Computed values

compound, symmetry, theory, width of hyperbolic range [eV], mean interband ε2 from 800 to 2500 nm
Y3MgNi8, R3m, r²SCAN, 0.00, 52
InPd₂Ba₂, "Fdd2, no. 43", r²SCAN, 0.00, 32
Ni₃Y₄Ge, "Pmm2, no. 25", r²SCAN, 0.00, 36
SrZrPd2, P4/mmm, r²SCAN, 0.00, 29